Computed values

r2SCAN predicts that CaLa2InN [P4/mmm] has a length of lattice vector a of 5.132 Å, a unit-cell edge length c of 4.963 Å, a theoretical density of 5.674 g cm⁻³, a mean NN distance of 2.733 Å and an average bond length from Ca to its 2 closest atoms of 2.482 Å.
r2SCAN gives a neutral Ni-on-Nb antisite defect (NiNb) (14-fold site) in Nb3Ni2 [I4/mmm] (25-atom cell, Nb-rich) a formation energy of 0.46 eV.
HSE06 gives a Ta-on-Mg antisite defect (TaMg) in corundum-type Mg4Ta2O9 (site 4d at 1/3 2/3 0.31) a zero-phonon line for hole capture in charge state +2 of 4.11 eV, a reorganisation energy λ for hole capture by a centre of charge +2 of 1.24 eV, a mean phonon energy Eph for capture of a hole by the +2 charge state of 71 meV, a S (Huang–Rhys, lower bound) for h⁺ capture at q = +2 of 17.4, a classical hole capture barrier from the configuration coordinate diagram (initial charge +2) of 1.66 eV and a luminescence peak if a centre of charge +2 captures a hole radiatively of 2.87 eV.
LDA predicts that a (10-10)-oriented surface of MgPdF6 [R-3] (4.3 Å film) has a surface ionization potential of 8.55 eV.